DFT results

r2SCAN run on monoclinic Ca2MgPtO6 in C2/m finished: Pt 5d electron count per atom (filled states) = 7.1, occupied Pt 5d band center relative to the Fermi level = -5.29 eV, O 2p electron count per atom (filled states) = 5.1, occupied O 2p band center relative to the Fermi level = -2.59 eV
r2SCAN run on Cd3(BO3)2 in Pnnm finished: ΔH_f = -1.9 eV per atom
PBEsol run on orthorhombic V2BC in Cmcm finished: mean atomic volume = 9 Å³/atom
r2SCAN with HSE06 band edges run on Sr2GaSbO6 in I4/m, Sb on Ga's site, in the growth that favours it most (remark: further charges may be stable) finished: energy of defect formation with the Fermi level at the gap centre = -1.39 eV
r2SCAN run on orthorhombic ScCu6Ga6 in Immm finished: Sc 3d partial density of states at the Fermi level per eV per Sc atom = 0.66, Cu 3d partial density of states at the Fermi level per eV per Cu atom = 0.078, Ga 4s partial density of states at the Fermi level per eV per Ga atom = 0.047, Ga 4p partial density of states at the Fermi level per eV per Ga atom = 0.22
r2SCAN+rVV10 run on orthorhombic Ti2SnO6 in Pbcn finished: ΔH_f = -2.9 eV per atom
r2SCAN run on UOs3B2 in P6/mmm finished: net magnetization = 0.0 μ_B/atom
PBEsol run on orthorhombic NbAuAg in Cmme finished: lowest optical phonon frequency at Γ (imaginary shown as negative) = 44.96 cm^-1